DFT results

Crystal; Space group; System; Functional; Remark; Result
Fe4Pt5Al; P4/mmm, tetragonal; -; r²SCAN; -; "magnetization 1.20 T; P(EF) -52 %"
Fe4CoPdNi2; I4/mmm, tetragonal; -; PBEsol+DMFT; -; calculated band gap 0.00 eV
Mg3TeSe2; C2/c, monoclinic; -; r²SCAN; -; ΔHf -1.28 eV per atom
Sc5GeTe4; R-3m, rhombohedral; spin-orbit: if heavy; the Boltzmann equation for a metal (on r2SCAN's electron-phonon coupling, with PBEsol's spin-orbit correction); -; "phonon-limited electrical resistivity at room temperature 41.81 μΩ-cm; r2SCAN electron-phonon resistivity at room temperature in the lowest-resistivity direction, including any SOC correction 37.09 μΩ-cm; ρ_max/ρ_min over directions (r2SCAN, SOC-corrected where applicable) 1.51; electronic mean free path ℓ at room temperature from r²SCAN, with any spin–orbit coupling correction included 6.7 nm; r2SCAN Drude scattering time τ of electrons at room temperature, including any SOC correction 16.0 fs; 300 K resistivity of 8-nm-wide square nanowires from r2SCAN, corrected for spin-orbit interaction where applicable 55.9 μΩ-cm"
Cd2MnTe3; P3m1, trigonal; start: HSE06; spin-polarised G0W0 from HSE06 (with r2SCAN+U's spin-orbit coupling added); -; "fundamental gap from one-shot GW on top of HSE06 including spin–orbit effects 2.09 eV; conduction band edge spin splitting (HSE06+G0W0 with SOC) 0.00 eV"
t-ZrO2(101)/ε-GaSe(0001); -; -; r2SCAN+rVV10; -; "interface separation energy 0.49 J/m²; minimum atom–atom distance between film and substrate 3.08 Å; dipole-induced potential shift at the interface 0.61 eV"
Ba4PdIn3; Pmm2, orthorhombic; (0 0 1) surface plane; r²SCAN; on the first side of (001), S next to Ba, H to Ba and In; E_ads(dissociated H2S, adjacent fragments, r2SCAN) -2.24 eV
SmEr3S6; P21/m, monoclinic; -; r²SCAN; -; "Sm RMS displacement per axis at 298 K 0.081 Å; Er RMS displacement per axis at 298 K 0.084 Å; S RMS displacement per axis at 298 K 0.085 Å"